DFT results

[r2SCAN+rVV10] monoclinic C₃H₉BF₃P (P2₁/m, no. 11): computed band gap = 6.66 eV
[DFT-HSE06] monoclinic Cs₂Rb₄ZnFeO₅ (Cm, no. 8): computed band gap = 2.43 eV
[r2SCAN+D3(BJ)] hexagonal AgCuSn (P6̄m2, no. 187): computed band gap = 0.00 eV
[GW (G₀W₀@HSE06)] monoclinic Tl₃TeBr (C2/m, no. 12), under biaxial strain of +3% in the (100) plane: computed band gap = 1.05 eV
[ωB97X] monoclinic HF₃ (P2₁/m, no. 11): computed band gap = 11.44 eV
[DFT-HSE06] C16H32Co3N6O16S2 (P-1): computed band gap = 3.93 eV
[DFT-HSE06] tetragonal Rb₄Ag₃F₁₀ (I4/mmm, no. 139): computed band gap = 0.00 eV
[DFT-HSE06] Rb3NaCa2F9 (P-3m1): computed band gap = 0.00 eV
[DFT-HSE06] orthorhombic ordered Mg₀.₅Hg₀.₅Te (Pmn2₁, no. 31): computed band gap = 1.35 eV
[DFT-HSE06] orthorhombic La₃AuO (Pnma, no. 62): computed band gap = 0.00 eV
[DFT-HSE06] tetragonal CdSiN₂ (I4̄m2, no. 119) (remark: doubtful): computed band gap = 0.76 eV
[DFT-HSE06] monoclinic Hf₃TeCl₇ (Cm, no. 8): computed band gap = 1.00 eV
[DFT-HSE06] monoclinic Rb₂Hg₂TeO₆ (C2/m, no. 12): computed band gap = 1.94 eV
[DFT-r2SCAN] orthorhombic NdRhGe₂ (Cmcm, no. 63) (remark: 4f levels left out): computed band gap = 0.00 eV
[DFT-HSE06] monoclinic NaSrPu₂Te₄ (P2/m, no. 10): computed band gap = 0.00 eV
[HSEsol] monoclinic Ti₅Co₂ (C2/c, no. 15): computed band gap = 0.00 eV